Calculated properties

| crystal | symmetry | system | theory | result | experimental value |
|---|---|---|---|---|---|
| Ti2Pd3 | C2/m | - | r2SCAN | lowest Γ-point phonon frequency excluding acoustic modes (imaginary reported as negative) 117.5 cm^-1 | - |
| CuAu-ordered AgInSe2 | P-4m2 | - | r2SCAN | lowest Γ-point phonon frequency excluding acoustic modes (imaginary reported as negative) 30.29 cm^-1; average κL at 300 K 1.278 W m⁻¹ K⁻¹; 300 K lattice thermal conductivity (LTC) transverse to the c axis 1.389 W m⁻¹ K⁻¹; average κL at 300 K (isotopically pure) 1.283 W m⁻¹ K⁻¹ | AgInSe2 (chalcopyrite, I-42d): thermal conductivity = 3 W/(m K) (300 K) |
| KTaF6 | R-3 | - | PBEsol | lowest Γ-point phonon frequency excluding acoustic modes (imaginary reported as negative) 20.37 cm^-1; relative permittivity εr (electronic contribution, averaged over directions) 1.731; directionally averaged long-wavelength refractive index 1.316; ne − no 0.000 | - |
| Cd3S2Se | Immm | at 1 GPa | r2SCAN | lowest Γ-point phonon frequency excluding acoustic modes (imaginary reported as negative) 63.94 cm^-1 | - |